First-principles data

## KLaYMnO5 (space group Imm2)
hybrid DFT (HSE06) results
volume of the unit cell: 258.0 Å³
number of formula units Z: 2
volume per atom: 14.33 Å³

## ScCo<sub>3</sub>B<sub>2</sub> (space group P6/mmm)
DFT (PBEsol) results
volume of the unit cell: 59.86 Å³
number of atoms in the cell: 6

## K<sub>4</sub>Sb<sub>2</sub>O<sub>5</sub> (space group Amm2)
DFT (PBE) results
volume of the unit cell (22 atoms): 481.5 Å³

## CaBeBCN (space group P4/mbm)
DFT (r2SCAN) results
volume of the unit cell: 210.2 Å³
number of atoms in the cell: 20
volume per atom: 10.51 Å³

## Ga5Te6 (space group C2/m)
DFT (LDA) results
volume of the unit cell (22 atoms): 553.1 Å³
volume per atom: 25.14 Å³

## Na<sub>3</sub>Fe<sub>2</sub>O<sub>3</sub>N (space group P2<sub>1</sub>)
DFT (r2SCAN) results
volume of the unit cell: 236.7 Å³
number of atoms in the cell: 18

## Na<sub>2</sub>ZnSi<sub>2</sub>O<sub>6</sub> (space group Fdd2)
DFT (r2SCAN) results
volume of the unit cell: 1125 Å³
number of formula units Z: 8

## Ti11VO24 (space group Pmm2)
CHGNet 0.3.0 (machine-learned potential) results
volume of the unit cell (36 atoms): 465.2 Å³